Computed values

At the GGA-PBEsol level, LaScO3 (P-6m2, No. 187) shows a unit cell volume of 91.46 Å³ and a number of atoms in the cell of 5.
At the r2SCAN+rVV10 level, TlBiZn2Cl8 (R-3, No. 148) shows a unit cell volume (hexagonal axes) of 942.1 Å³ and a number of atoms in the cell of 36.
At the PBE+D3(BJ) level, KAlNCl (R3m, No. 160) shows a unit cell volume (hexagonal axes) of 307.5 Å³, a number of atoms in the cell of 12 and a volume per atom of 25.63 Å³.
According to r2SCAN+U, RbTlTe (Pnma) has a unit cell volume of 489.8 Å³ and a number of atoms in the cell of 12.
According to LDA, CuIn3P2Se2 (P-4m2, No. 115) has a unit cell volume (Z = 1) of 191.9 Å³.
According to r²SCAN, Al12C3N8 (R3m, No. 160) has a unit cell volume (hexagonal axes, Z = 3) of 742.4 Å³ and a volume per atom of 10.76 Å³.
According to r²SCAN, MgZrIrTl (F-43m, No. 216) has a unit cell volume (16 atoms) of 292.7 Å³ and a volume per atom of 18.29 Å³.
At the GGA-PBEsol level, body-centered cubic Ba shows a unit cell volume (2 atoms) of 116.2 Å³.
At the AM05 level, Ca2PdPtH8 (C2/m, No. 12) shows a unit cell volume of 251.0 Å³ and a number of atoms in the cell of 24.
At the GGA-PBE level, cubic Li3Bi shows a unit cell volume (Z = 4) of 302.9 Å³ and a volume per atom of 18.93 Å³.
At the HSE06 level, ScAlN2 (Cmmm) shows a unit cell volume of 204.7 Å³ and a number of atoms in the cell of 16.
According to optB88-vdW, Ta5Ru3 (Cmmm, No. 65) has a unit cell volume (Z = 2) of 261.2 Å³.
At the PET-OMat-S (machine-learned potential) level, PtNiSi2 (Pmc2_1, No. 26) shows a unit cell volume of 109.6 Å³ and a number of atoms in the cell of 8.
According to PET-MAD-S 1.6 (machine-learned potential), Pb2Sn2S3Se (R3m, No. 160) has a unit cell volume (hexagonal axes) of 634.3 Å³ and a number of atoms in the cell of 24.
According to r2SCANh, ZnSnF4 (Cmc2_1, No. 36) has a unit cell volume of 342.2 Å³, a number of formula units Z of 4 and a volume per atom of 14.26 Å³.
At the GGA-PBEsol level, Sr2TeH2 (I4/mmm, No. 139) shows a unit cell volume (Z = 2) of 216.6 Å³.